DFT results

Hf₂ZrTiN₂ in Pm (1/1 superlattice) was studied in PBEsol+DMFT, where its γ equals 13.110 mJ/(mol K²).
Within PBEsol+DMFT, an ultrathin sheet of NbSn₂S₆ in P3̄1m (1L nanosheet) is found to have a γ of 6.003 mJ/(mol K²).
LuPd₄In in F4̄3m was studied in PBEsol+DMFT, where its γ equals 4.992 mJ/(mol K²).
Within PBEsol+DMFT, NbNiCo₄ in F4̄3m is found to have a γ of 77.52 mJ/(mol K²).
ScZrRuRh in F4̄3m was studied in PBEsol+DMFT, where its γ equals 3.628 mJ/(mol K²).
CoGaSn in F4̄3m was studied in PBEsol+DMFT, where its γ equals 6.027 mJ/(mol K²).
Within PBEsol+DMFT, the (100) TmCo₂Ge₂ surface in I4/mmm (thickness t = 3.9 Å) is found to have a γ of 13.920 mJ/(mol K²).
Ti₂HfVN₄ in R3m ((0001) biaxial strain, ε = -3%) was studied in PBEsol+DMFT, where its γ equals 17.536 mJ/(mol K²).
TaRu₂In in Fm3̄m was studied in PBEsol+DMFT, where its γ equals 0.812 mJ/(mol K²).
Na₂AlNiO₄ in P2/m (external pressure of 2 GPa) was studied in PBEsol+DMFT (remark: not the ground state), where its γ equals 43.440 mJ/(mol K²).
Within PBEsol+DMFT, HfFePtAl in F4̄3m is found to have a γ of 33.368 mJ/(mol K²).
TiWAu in P-3m1 was studied in PBEsol+DMFT, where its γ equals 7.263 mJ/(mol K²).
Within PBEsol+DMFT, Zr₂NiSi₂ in Immm is found to have a γ of 8.985 mJ/(mol K²).
Within PBEsol+DMFT, Ti₃O in R3̄c is found to have a γ of 5.520 mJ/(mol K²).
Within PBEsol+DMFT, Ta4Co3Ir3Al6 in Fmm2 (Fmm2 order with 75% unlike pairs) is found to have a γ of 53.15 mJ/(mol K²).
TaVWSi6 in Fmm2 was studied in PBEsol+DMFT, where its γ equals 6.948 mJ/(mol K²).
Within PBEsol+DMFT, YFe2Ga2C in P4/mmm is found to have a γ of 18.552 mJ/(mol K²).
Within PBEsol+DMFT, WMoSi₄ in P4/mmm is found to have a γ of 1.068 mJ/(mol K²).
Within PBEsol+DMFT, VP in Cmcm is found to have a γ of 4.718 mJ/(mol K²).
the (101̄0) Zr₃Ir₂RhGa₃ surface in P6̄2m (thickness t = 6.2 Å) was studied in PBEsol+DMFT, where its γ equals 24.390 mJ/(mol K²).
MgNiGa in P6̄2m was studied in PBEsol+DMFT, where its γ equals 3.627 mJ/(mol K²).
Within PBEsol+DMFT, ZrNi₆P₄ in P6̄m2 is found to have a γ of 17.18 mJ/(mol K²).
V₂CuS₄ in Imm2 (external pressure of 5 GPa) was studied in PBEsol+DMFT, where its γ equals 15.092 mJ/(mol K²).
the (001) Pt₂Ni surface in I4/mmm (thickness t = 16.5 Å) was studied in PBEsol+DMFT, where its γ equals 20.475 mJ/(mol K²).
A (100)-oriented film of V₄N₃ (t ≈ 8 Å, outermost V atoms replaced with Cr) was studied in PBEsol+DMFT, where its γ equals 27.601 mJ/(mol K²).
Within PBEsol+DMFT, MoSeTe in P3m1 is found to have a γ of 2.319 mJ/(mol K²).
Zr2VAl3 in R-3m was studied in PBEsol+DMFT, where its γ equals 25.236 mJ/(mol K²).
Sc₄Ir₂Rh in R3̄m was studied in PBEsol+DMFT, where its γ equals 10.234 mJ/(mol K²).
Mn2VSi in F-43m was studied in PBEsol+DMFT, where its γ equals 57.48 mJ/(mol K²).
Within PBEsol+DMFT, BaV₂SnO₆ in P4/mmm is found to have a γ of 17.42 mJ/(mol K²).
Within PBEsol+DMFT, Ni₆ZnPb in P6̄m2 is found to have a γ of 57.120 mJ/(mol K²).
the (001) ScNbGe surface in I4/mmm (thickness t = 7.4 Å) was studied in PBEsol+DMFT, where its γ equals 3.753 mJ/(mol K²).